r2SCAN-L run on Fe2 Ni5 Pt1 (Cmmm) (remark: another spin order may be lower) finished: magnetic moment per formula unit = 9.29 μB
r2SCAN+U run on KCuPO4·H2O (P21/c) (remark: the magnetic order is undecided) finished: magnetic moment = 0.00 μB per formula unit
r2SCAN+rVV10 run on As5 Ge2 La7 (Cmmm) finished: total magnetic moment per formula unit = 0.00 μB
DFT-PBEsol run on Cd1 Mn1 S2 (R-3m) finished: magnetic moment = 0.00 μB per formula unit
r2SCAN+SOC run on Gd2AgZn (P4/mmm) (remark: another spin order may be lower) finished: net moment per formula unit = 14.95 μB
DFT (r2SCAN) run on Bi1 N2 Y3 (P63/mmc) finished: magnetic moment per formula unit = 0.00 μB
DFT (r2SCAN) run on U4CoGa12 (Im-3m) finished: net moment = 0.00 μB/formula unit
DFT (LDA) run on Pt2 Se3 Te3 V1 (P31m) (remark: another spin order may be lower) finished: net moment = 1.25 μB/formula unit
DFT (r2SCAN) run on Co3 Ge1 Si2 (P6/mmm) finished: net magnetic moment = 0.00 μB/formula unit
rVV10 run on Cs4 F6 Sn1 (Cm) finished: net magnetic moment per f.u. = 0.00 Bohr magnetons
DFT (r2SCAN) run on As1 Bi1 O5 Si1 (Cc) finished: net moment per formula unit = 0.00 μB
hybrid DFT (HSE06) run on As2 Ca2 Cd1 (Cmc21) finished: magnetic moment = 0.00 μB/formula unit
DFT (r2SCAN) run on lithium magnesium germanate (C2/m) finished: total magnetic moment per formula unit = 0.00 μB
HISS run on Co3AuNi4 (Cm) (remark: another spin order may be lower) finished: magnetic moment = 9.42 μB per formula unit
hybrid DFT (HSE06) run on KBrO4 (Pnma) finished: magnetic moment per formula unit = 0.00 μB
DFT (r2SCAN) run on Fe1 I1 Y1 (P-3m1) (remark: the magnetic order is undecided) finished: total spin moment per formula unit = 1.16 μB
r2SCAN+rVV10 run on In1 Sb1 Si2 (I-42d) finished: net magnetic moment per f.u. = 0.00 Bohr magnetons
DFT-PBE run on BaSrTiRuO6 (P4mm) (remark: another spin order may be lower) finished: net magnetic moment = 0.71 μB per formula unit
DFT (r2SCAN) run on Al1 Fe1 O6 Sr2 (P4/mmm) finished: magnetic moment = 3.74 μB/formula unit
HSEsol run on olivine-type Ca2SiSe4 finished: total magnetic moment = 0.00 μB/formula unit
DFT (r2SCAN) run on Ni15 O16 (R-3m) (remark: the magnetic order is undecided) finished: net magnetisation = 0.00 μB per formula unit
DFT (r2SCAN) run on FeB-type zirconium monogermanide finished: total spin moment = 0.00 μB/formula unit
r2SCAN+rVV10 run on Hf1 Ta1 (Cmme) finished: magnetic moment per formula unit = 0.00 μB
hybrid DFT (HSE06) run on CaCo4As2 (P42/mnm) (remark: doubtful: the cells may be in different spin or electronic states, so their differences needn't come from the stated change) finished: net magnetic moment = 7.14 μB per formula unit
DFT-PBE run on Al1 Li5 S4 (P21/m) finished: net magnetic moment = 0.00 μB/formula unit
DFT (r2SCAN) run on O24 Rb4 Te3 V6 (R-3c) finished: total magnetic moment = 0.00 μB per formula unit
MS-B86bl run on B2 Fe1 O4 (C2/c) (remark: not the ground state) finished: total spin moment per formula unit = 4.00 μB
hybrid DFT (HSE06) run on Be1 S2 (Pa-3) finished: total spin moment per formula unit = 0.00 μB
DFT (r2SCAN) run on scandium dodecaboride (Fm-3m) finished: magnetic moment = 0.00 μB per formula unit
r2SCAN+rVV10 run on Li2 Mn3 Ni1 O8 (R-3m) finished: total magnetic moment = 7.0 μB/formula unit
DFT (r2SCAN) run on Ga1 Pt1 Y1 (Pnma) finished: magnetic moment per formula unit = 0.00 μB
HSEsol run on Ag3 Al4 Te16 Tl1 Zn8 (P-4m2) finished: total magnetic moment = 0.00 μB per formula unit